Q: What does PBEsol+DMFT give for VCr2 (I4/mmm)?
A: The electronic specific heat coefficient Cel/T is 3.690 mJ/(mol K²).

Q: What does PBEsol+DMFT give for La4Fe2Zn2BC (I4/mmm)?
A: The electronic specific heat coefficient Cel/T is 27.01 mJ/(mol K²).

Q: What does PBEsol+DMFT give for orthorhombic chromium monoboride (CrB) (under +2.25% shear between [001] and [010])?
A: The electronic specific heat coefficient Cel/T is 4.090 mJ/(mol K²).

Q: What does PBEsol+DMFT give for ordered Pd4Te0.5Se0.5 (C2) (biaxially strained by +2% in the (001) plane, cell otherwise fixed)?
A: The electronic specific heat coefficient Cel/T is 7.930 mJ/(mol K²).

Q: What does PBEsol+DMFT give for Rh3Al (P4/mbm) (on the lattice of Pd3Al)?
A: The electronic specific heat coefficient Cel/T is 8.840 mJ/(mol K²).

Task: estimate the PBEsol+DMFT result for Ta4W3Mo4 (C2/m).
Answer: electronic specific heat coefficient Cel/T 13.75 mJ/(mol K²)

Q: What does PBEsol+DMFT give for Al2Co5Ni (I4/mmm)?
A: The electronic specific heat coefficient Cel/T is 73.088 mJ/(mol K²).

Q: What does PBEsol+DMFT give for VGe3S8 (Immm) (remark: not the ground state)?
A: The electronic specific heat coefficient Cel/T is 8.62 mJ/(mol K²).

Q: What does PBEsol+DMFT give for Cr2MoVN4 (P3m1)?
A: The electronic specific heat coefficient Cel/T is 15.408 mJ/(mol K²).

Task: estimate the PBEsol+DMFT result for Co2PtNi (I4/mmm) (biaxially strained by -3% in the (100) plane, cell otherwise fixed).
Answer: electronic specific heat coefficient Cel/T 44.96 mJ/(mol K²)

Q: What does PBEsol+DMFT give for LiMoPO (Pmma) (biaxial ε∥ = +2.4%, (100) plane)?
A: The electronic specific heat coefficient Cel/T is 11.616 mJ/(mol K²).

Task: estimate the PBEsol+DMFT result for MgTiPtZn (F-43m).
Answer: electronic specific heat coefficient Cel/T 6.984 mJ/(mol K²)

Task: estimate the PBEsol+DMFT result for Co4NiCu2 (C2/m).
Answer: electronic specific heat coefficient Cel/T 116.83 mJ/(mol K²)

Task: estimate the PBEsol+DMFT result for a (001)-oriented Ti2Sn surface (I4/mmm) (t_film = 4.5 Å).
Answer: electronic specific heat coefficient Cel/T 28.143 mJ/(mol K²)

Task: estimate the PBEsol+DMFT result for La2PdAl (P4/mmm).
Answer: electronic specific heat coefficient Cel/T 8.944 mJ/(mol K²)

Task: estimate the PBEsol+DMFT result for a (10-10)-oriented VIrGa surface (P-62m) (t_film = 6.2 Å) (remark: doubtful: the result may owe much to the strain of another method's geometry).
Answer: electronic specific heat coefficient Cel/T 24.126 mJ/(mol K²)